Simulation summary

Within DFT-PBE, As2MgO6 in #162 is found to have a magnetic moment of 0.00 μB per atom.

BiTe2 in #129 was studied in DFT-PBE, where its magnetic moment equals 0.00 μB per atom.

Al4CoNi3 in #229 was studied in DFT (r2SCAN), where its magnetic moment equals 0.18 μB per atom.

Within r2SCAN+U, BiO3V in #14 is found to have a magnetic moment of 0.00 μB per atom.

Within DFT-PBEsol, CuNd2O4 in #139 is found to have a magnetic moment of 0.80 μB per atom.

Within r2SCAN+rVV10, Cl3KNi in #194 is found to have a magnetic moment of 0.00 μB per atom.

Within DFT (r2SCAN), BBaH5 in #160 is found to have a magnetic moment of 0.00 μB per atom.

Within r2SCAN+rVV10, InTiS2 in R-3m is found to have a magnetic moment of 0.00 μB per atom.

BaHPZn in #129 was studied in DFT (r2SCAN), where its magnetic moment equals 0.00 μB per atom.

Within PBE+U, quadruple perovskite Cu3Mn4O12Th is found to have a magnetic moment of 0.55 μB per atom. Experiment gives Cu3Mn4O12Th (Im-3) a saturation moment per atom of 0.47 μB (perovskite-like, powder, neutron diffraction).

Within DFT-PBE, Br4LuRb in #88 is found to have a magnetic moment of 0.00 μB per atom.

C3Cl7N3 in #8 was studied in PBE+D3, where its magnetic moment equals 0.00 μB per atom.

A15 Cr3Ge was studied in DFT-PBEsol, where its magnetic moment equals 0.00 μB per atom.

Fe3GaHfLu in #164 was studied in DFT (r2SCAN), where its magnetic moment equals 0.00 μB per atom.

AuCsSe4 in #12 was studied in r2SCAN+rVV10, where its magnetic moment equals 0.00 μB per atom.

Within r2SCAN+rVV10, ClNbTe in #160 is found to have a magnetic moment of 0.00 μB per atom.

GaN2Sc in #156 was studied in DFT (r2SCAN), where its magnetic moment equals 0.00 μB per atom.

Ag3F7Ni2 in #38 was studied in r2SCAN+U, where its magnetic moment equals 0.00 μB per atom.

Within DFT-PBE, Li2MoO4 in #146 is found to have a magnetic moment of 0.00 μB per atom.

Within r2SCAN+rVV10, Rb2Pb2O3 in I213 is found to have a magnetic moment of 0.00 μB per atom.

BiNaP2S6 in #7 was studied in r2SCAN+rVV10, where its magnetic moment equals 0.00 μB per atom.

Be2CoCrO4 in R-3m was studied in r2SCAN+U, where its magnetic moment equals 0.00 μB per atom.

Within DFT (r2SCAN), Fe2P-type GePt2 in #189 is found to have a magnetic moment of 0.00 μB per atom.

Within DFT (r2SCAN), AgCs3Te2 in #167 is found to have a magnetic moment of 0.00 μB per atom.

BrCl3O in P21/m was studied in rev-vdW-DF2, where its magnetic moment equals 0.00 μB per atom.

ClSi in #164 was studied in r2SCAN+rVV10, where its magnetic moment equals 0.00 μB per atom.

Within hybrid DFT (HSE06), AuCs3Se2 in #167 is found to have a magnetic moment of 0.00 μB per atom.

BiO4Ta in #4 was studied in r2SCAN+D3, where its magnetic moment equals 0.00 μB per atom.

AlLiMn2 in #225 was studied in DFT (r2SCAN), where its magnetic moment equals 0.00 μB per atom.

Within DFT (r2SCAN), EuGaGeH in #156 is found to have a magnetic moment of 1.75 μB per atom.

Ge2HoNbRu4 in #141 was studied in DFT-PBE (remark: 4f moments left out), where its magnetic moment equals 0.00 μB per atom.

Within DFT-PBE, BaS4SnSr in #40 is found to have a magnetic moment of 0.00 μB per atom.